First-principles data

When a sheet of Si2Se is calculated with r²SCAN, the E_vac − E_CBM is 4.65 eV.
We ran r²SCAN + spin-orbit coupling on conduction electrons in iron ruthenium phosphide FeRuP4 (P2/m, No. 10) (remark: The undoped crystal's own electrons and holes change the coefficient by 10 μV/K or more up to 10¹⁹ per cm³ at 600 K and up to 10²⁰ at 900 K, and the second set's often at heavier doping and lower temperature too. Those values, of which some even have their sign reversed, hang on the gap, and on giving electrons and holes the same relaxation time. r2SCAN usually makes a gap too narrow. HSE06 gives these bands a gap of 1.11 eV) and found that its S (600 K, doping 1e+18 cm⁻³) is -17 μV K⁻¹, its S (600 K, doping 1e+19 cm⁻³) is -424 μV K⁻¹, its S (600 K, doping 1e+20 cm⁻³) is -309 μV K⁻¹ and its S (600 K, doping 1e+21 cm⁻³) is -137 μV K⁻¹.